[PET-MAD, in a cluster expansion on structures that the potential relaxed and DFT didn't] Ge5Si (Pbam), pair: Ge Si (remark: not scaled to DFT): fractional antisite occupancy at 1000 K from a cluster expansion fitted to a machine-learning interatomic potential and scaled to DFT = 81.3 %, ordering energy ΔE_ord (CE of a machine-learned interatomic potential, with scaling to DFT) = 2 meV atom⁻¹